First-principles data

[the study of adsorption in HSE06+D4 (starting from r2SCAN+rVV10's structures)] InAsS3 [Cmc21], (010) slab: adsorption energy of hydrogen from HSE06 with the D4 dispersion correction = 0.88 eV
[the study of adsorption in HSE06+D4 (starting from r2SCAN's structures)] ZrNb2C3 (zirconium niobium carbide) [Immm], (010) slab: adsorption energy of hydrogen from HSE06 with the D4 dispersion correction = 0.03 eV